Computed values

r²SCAN+rVV10 gives Cs2PaI5Br [I4mm, no. 107] a m*_DOS (electrons) of 13 m_e, an electron effective density of states (Nc) at 300 K of 1.2e+21 per cm³, an energy offset of the next same-spin conduction band of 0.00 eV, a hole DOS effective mass of 20 m_e, a N_v at 300 K of 2.3e+21 per cm³ and an energy offset ΔE to the next same-spin valence band of 1.50 eV. r2SCAN predicts that Cd3ZnO4 [P-43m, no. 215] has a m*_DOS (electrons) of 0.061 m_e, an electron effective density of states (Nc) at 300 K of 3.8e+17 per cm³, a m_h* of 2.0 m_e, a hole DOS effective mass of 4.6 m_e, a N_v at 300 K of 2.5e+20 per cm³ and an energy spacing of the two uppermost valence bands of 0.00 eV. r²SCAN+rVV10 gives KCaBeCl5 [C2/c] a m*_DOS (electrons) of 0.60 m_e, an electron effective density of states (Nc) at 300 K of 1.2e+19 per cm³, an E_CB2 − E_CB1 of 0.13 eV, a m_h* of 6.0 m_e, a hole DOS effective mass of 9.1 m_e and a N_v at 300 K of 6.8e+20 per cm³. r²SCAN+rVV10 predicts that Cs3CeY2Se6 [C2/m, no. 12] has a m*_DOS (electrons) of 0.93 m_e, an electron effective density of states (Nc) at 300 K of 2.2e+19 per cm³, an energy offset of the next same-spin conduction band of 0.16 eV, an absolute energy difference between the majority- and minority-spin conduction band edges of 0.05 eV, a hole DOS effective mass of 20 m_e and a N_v at 300 K of 2.2e+21 per cm³.